Calculated properties

| formula | space group | case | functional | result |
|---|---|---|---|---|
| Ca2IrCu2 | C2/c | - | r2SCAN | number of electrons in occupied 5d states per Ir atom 8.7; iridium 5d band centre (filled states only, Fermi level at zero) -2.11 eV; number of electrons in occupied 3d states per Cu atom 9.8; copper 3d band centre (filled states only, Fermi level at zero) -3.16 eV |
| PrPdSb2 | P4/nmm | - | r2SCAN | enthalpy of formation -0.94 eV/atom |
| Sr6Sb2O11 | P1 | - | r2SCAN | avg. Bader vol. (Sr) 17.0 Å^3; avg. Bader vol. (Sb) 10.1 Å^3; avg. Bader vol. (O) 15.7 Å^3 |
| BaSrFeWO6 | C2 | - | r²SCAN+U | theoretical density 7.06 g/cc; energy relative to competing phases 13 meV/atom |
| HfZrO4 | Pc | Al on Hf's site next to Al on Zr's site, an ordered alloy | HSE06 | E_bind (Al_Hf[-] + Al_Zr[-] → (Al_Hf–Al_Zr)[2-], > 0 is attractive) 0.19 eV |
| C34H28O16 | P-1 | - | r²SCAN+rVV10 | ΔE(VB1–VB2) 1.13 eV |
| copper aluminum diselenide (110)/zinc selenide (110) interface | - | - | r²SCAN+rVV10 | ideal work of separation (W_sep) 1.11 J/m^2; closest atomic contact across the interface 2.39 Å; interface dipole potential 0.222 eV |
| Mg3Se2S | Cc | fluorine on the selenium site, site 4a at 0.38 0.25 0.63, in the growth that favours it most | r²SCAN+rVV10 with HSE06 band edges | charge-state +1 formation energy (E_F at the VB maximum) -0.98 eV |